Within r2SCAN, CaCu2O4 [I41/a] is found to have a crystallographic density Dx of 5.02 g/cm³, a ΔE vs. competing phases of -76 meV per atom and an E_coh of 4.54 eV/atom.
PbCO3 [R3m] was studied in r2SCAN, where its crystallographic density Dx equals 6.74 g/cm³, its ΔE vs. competing phases equals 15 meV per atom and its E_coh equals 5.27 eV/atom. As measured, PbCO3 (Pnma) has a cohesive energy of 2358.3 kJ/mol (298 K). As measured, PbCO3 (cerussite, Pnma) has a density of 6.6 g/cm³ (specific gravity).
Within r2SCAN+U, CdPa2O6 [Immm] is found to have a crystallographic density Dx of 9.54 g/cm³.
Within r2SCAN+rVV10, CsInCl3 [R-3] is found to have a crystallographic density Dx of 3.64 g/cm³, a ΔE vs. competing phases of 29 meV per atom and an E_coh of 3.26 eV/atom.
NBrCl2 [Pmm2] was studied in r2SCAN+D4, where its crystallographic density Dx equals 1.99 g/cm³ and its ΔE vs. competing phases equals 39 meV per atom.
Ca4IrN3 [P21/m] was studied in r2SCAN, where its crystallographic density Dx equals 4.53 g/cm³, its ΔE vs. competing phases equals 13 meV per atom, its E_coh equals 4.59 eV/atom and its DOS(EF) equals 0.10 per eV per atom.
Within r2SCAN, PbO2 [P-3m1] is found to have a crystallographic density Dx of 8.72 g/cm³ and an E_coh of 3.65 eV/atom. As measured, PbO2 (P42/mnm) has a cohesive energy of 3.354 eV per atom (298 K). As measured, PbO2 (plattnerite, P42/mnm) has a density of 9.64 g/cm³.
NaCl was studied in PBEsol, where its crystallographic density Dx equals 2.206 g/cm³, its mean nearest-neighbor separation equals 2.802 Å, its lattice parameter a equals 5.604 Å and its average distance from the Na site to its 6 nearest neighbors equals 2.802 Å. Experiment gives it a density of 2.16 g/cm³ (300 K) and a = 5.627 Å.
Within r2SCAN, BaBe3O4 [P-62c] is found to have a crystallographic density Dx of 4.39 g/cm³ and an E_coh of 6.04 eV/atom.
Within r2SCAN, K2Mg2Be3F12 [P213] is found to have a crystallographic density Dx of 2.65 g/cm³, a ΔE vs. competing phases of 1 meV per atom and an E_coh of 4.98 eV/atom.
Within r2SCAN+rVV10, TlAlSe2 [I4/mcm] is found to have a crystallographic density Dx of 6.25 g/cm³, a ΔE vs. competing phases of -71 meV per atom and an E_coh of 3.75 eV/atom.
Within r2SCAN+rVV10, Au3Tl3P2 [R-3m] is found to have a crystallographic density Dx of 10.67 g/cm³, an E_coh of 3.22 eV/atom and a DOS(EF) of 0.08 per eV per atom.
Within r2SCAN, HfAg [P4/nmm] (no spin) is found to have a crystallographic density Dx of 12.06 g/cm³, an E_coh of 4.69 eV/atom and a DOS(EF) of 0.36 per eV per atom.
Within r2SCAN+U, Dy2NiO4 [Pbam] is found to have a crystallographic density Dx of 8.75 g/cm³.
KAuTe [Cmcm] was studied in rev-vdW-DF2, where its crystallographic density Dx equals 5.81 g/cm³.
Within r2SCAN, CaCrO4 [I41/amd] is found to have a crystallographic density Dx of 3.17 g/cm³, a ΔE vs. competing phases of -173 meV per atom and an E_coh of 5.35 eV/atom. Experiment gives CaCrO4 (I41/amd) a density of 3.14 g/cm³ (chromatite).
Within r2SCAN, Ca2Sn [P-62m] is found to have a crystallographic density Dx of 3.40 g/cm³, a ΔE vs. competing phases of 30 meV per atom and an E_coh of 3.21 eV/atom. When Ca2Sn (Pnma) is measured, the density is 3.47 g/cm³ (single crystal, 273 K).
He2NiO2 [R-3m] was studied in r2SCAN+rVV10, where its crystallographic density Dx equals 2.60 g/cm³, its ΔE vs. competing phases equals 22 meV per atom and its E_coh equals 2.67 eV/atom.
PbZnTeO6 [P42nm] was studied in r2SCAN+rVV10, where its crystallographic density Dx equals 7.66 g/cm³ and its E_coh equals 3.95 eV/atom.
Within r2SCAN+rVV10, Ba2ZnBr2Cl4 [I4/mmm] is found to have a crystallographic density Dx of 4.39 g/cm³ and an E_coh of 3.85 eV/atom.
Within r2SCAN+rVV10, Mg3Fe2O4(OH)4 [P-3m1] is found to have a crystallographic density Dx of 3.32 g/cm³, a ΔE vs. competing phases of 51 meV per atom and an E_coh of 4.73 eV/atom.
Li2GeWO6 [C2] was studied in r2SCAN, where its crystallographic density Dx equals 5.66 g/cm³, its ΔE vs. competing phases equals 90 meV per atom and its E_coh equals 5.36 eV/atom.
Within PBE, RbIF6 [R-3m] is found to have a crystallographic density Dx of 3.24 g/cm³ and an E_coh of 3.04 eV/atom.
Within r2SCAN, CsRhAuAs [P4/nmm] is found to have a crystallographic density Dx of 7.95 g/cm³, an E_coh of 3.64 eV/atom and a DOS(EF) of 0.273 per eV per atom.